First-principles data

## sulvanite-type Cu₃VTe₄, substitutional N impurity at the Te site
r2SCAN+rVV10 with HSE06 band edges results
(0/-) charge transition level above the VBM: 0.06 eV
(0/-) charge transition level below the CBM: 1.03 eV

## monoclinic Ta₂O₃ (C2/c)
PBEsol results
lowest ω_opt(Γ) (< 0 if imaginary): 119.1 cm⁻¹

## triclinic C₁₂H₈Cl₂CoN₄S₂ (P1̄)
r2SCAN+rVV10 results
elastic constant C24: -1.6 GPa
elastic constant C25: -1.9 GPa
elastic constant C26: -7.0 GPa
elastic constant C34: 5.8 GPa
elastic constant C35: 4.3 GPa
elastic constant C36: 1.1 GPa

## rhombohedral LiNi₂TeO₆ (R3)
r2SCAN+U results
Li-site V_zz: 0.067 ×10²¹ V/m²
asymmetry parameter η of the Li EFG tensor: 0.42
absolute value of eQV_zz/h at the lithium nucleus: 0.065 MHz
highest NQR transition frequency for Li: 0.033 MHz
Te-site V_zz: 4.85 ×10²¹ V/m²
asymmetry parameter η of the Te EFG tensor: 0.12

## rhombohedral Cd₃Zn₄S₄Se₃ (R3m), neutral O in an interstitial position, 42-atom supercell
LC-ωPBE results
computed widest DOS gap near the Fermi level E_F: 7.055 eV
computed energy gap between occupied and unoccupied states: 7.055 eV

## Mn3Co4Pd (P-4m2)
PBEsol results
remark: doubtful: two programs disagree under PBEsol
density of states within about 0.2 eV of the Fermi energy: 1.059 states/eV per atom
spin polarisation near the Fermi level: -44.96 %

## tetragonal VMn₄Al₃ (P4/mmm)
r2SCAN results
imaginary part of the interband dielectric function at 3 eV: 15
imaginary part of the interband dielectric function at 5 eV: 7.0

## monoclinic Na₅B₂P₃O₁₃ (P2₁)
r2SCAN results
average QTAIM charge of Na: 0.90 e
average QTAIM charge of B: 2.44 e
average QTAIM charge of P: 3.86 e
average QTAIM charge of O: -1.61 e

## tetragonal Ca₂MnPt₃Ge₄ (P4̄m2)
r2SCAN results
average QTAIM charge of Ca: 1.45 e
average QTAIM charge of Mn: 0.64 e
average QTAIM charge of Pt: -1.26 e
average QTAIM charge of Ge: 0.06 e

## LaPtSn (P-62m)
r2SCAN results
bulk resistivity times mean free path along the axis where the product is largest: 73.5 ×10⁻¹⁶ Ω m²

## orthorhombic ordered Hf₀.₅Ti₀.₅Ir (Cmcm)
r2SCAN results
absolute value of eQV_zz/h at the titanium nucleus: 7.07 MHz
highest NQR transition frequency for Ti: 1.35 MHz

## hexagonal Sc₃Ni₂Al₄ (P6̄)
r2SCAN results
σ_abs/V for a small spherical nanoparticle in water at λ = 400–700 nm: 15 μm²/μm³
σ_abs/V for a small spherical nanoparticle in water at λ = 700–1350 nm: 4.2 μm²/μm³

## rhombohedral Mn₂CrVSe₆ (R3), T = 600 K
r2SCAN results
remark: metallic, and in good metals electrons carry most of the heat; the lattice part leaves out scattering by electrons, so may be too high
intragranular κ_lat along the a axis (grain size 100 nm): 1.7 W m⁻¹ K⁻¹
intragranular κ_lat along the b axis (grain size 100 nm): 1.7 W m⁻¹ K⁻¹
lattice thermal conductivity along the c axis within a single 100 nm grain: 2.3 W m⁻¹ K⁻¹

## Ba2CuPO (P21/m)
r2SCAN results
DOS effective mass m_d* of the conduction band: 2.6 m_e
effective density of states at the conduction band edge at room temperature: 1e+20 per cm³
splitting between the lowest and second-lowest conduction bands: 0.00 eV
effective mass (holes): 0.54 m_e
m_h* (DOS): 1.6 m_e
N_v at room temperature: 4.9e+19 per cm³

## orthorhombic VTe₃ (Cmcm)
r2SCAN+rVV10 results
occupation n_3d per V atom: 4.0
centroid of the occupied V 3d PDOS (E_F = 0): -1.74 eV
occupation n_5s per Te atom: 1.9
centroid of the occupied Te 5s PDOS (E_F = 0): -11.36 eV
occupation n_5p per Te atom: 4.2
centroid of the occupied Te 5p PDOS (E_F = 0): -3.11 eV

## orthorhombic Ti₃NbC₄ (Cmmm)
r2SCAN results
σ_abs/V for a small spherical nanoparticle in water at λ = 400–700 nm: 8.6 μm²/μm³
σ_abs/V for a small spherical nanoparticle in water at λ = 700–1350 nm: 8.4 μm²/μm³

## hexagonal W₂Rh₃Ir₃ (P6̄m2)
r2SCAN results
imaginary part of the interband dielectric function at 0.5 eV: 69
imaginary part of the interband dielectric function at 0.75 eV: 44
imaginary part of the interband dielectric function at 1 eV: 36
imaginary part of the interband dielectric function at 1.25 eV: 32
imaginary part of the interband dielectric function at 1.5 eV: 32
imaginary part of the interband dielectric function at 2 eV: 37

## tetragonal Mn₂AgAu₉ (P4/mmm)
r2SCAN results
size of the spin moment per manganese atom with spin-orbit interaction included: 4.38 μB

## orthorhombic CoGe₂ (Cmce), +1.5% biaxial strain parallel to (100)
r2SCAN results
remark: without LO-TO splitting
ω_max(Γ): 286 cm⁻¹

## orthorhombic Y₂Pt₅Cu₅ (Pmmm), neutral Y-on-Pt antisite defect (next to 4 Cu, 5 Pt and 3 Y), 24-atom supercell
r2SCAN results
density of states within about 0.4 eV of the Fermi energy: 0.398 states/eV per atom

## tetragonal Sb₂O₂Se (I4/mmm)
r2SCAN results
occupation n_5s per Sb atom: 1.8
band center ε_5s − E_VBM of occupied Sb states: -7.93 eV
occupation n_5p per Sb atom: 1.6
band center ε_5p − E_VBM of occupied Sb states: -4.98 eV
occupation n_2p per O atom: 4.9
band center ε_2p − E_VBM of occupied O states: -5.22 eV

## orthorhombic SrCuNi₂F₈ (Cmmm)
HSE06 results
magnetization M: 0.4 μB/atom

## orthorhombic Ti₄GaN₂ (Cmcm)
r2SCAN results
plasma frequency: 3.1 eV
root mean square electron velocity on the Fermi surface: 0.31 ×10⁶ m/s
logarithmic moment ω_ln of the Eliashberg function: 30 meV
Allen–Dynes root-mean-square phonon frequency ω_2: 38 meV
λ⟨(ħω)²⟩: 450 meV²
energy below which phonons contribute 50% of the EPC constant λ: 30 meV

## triclinic Bi₃SbGe₂O₁₀ (P1)
PBEsol results
V/N: 14 Å³ per atom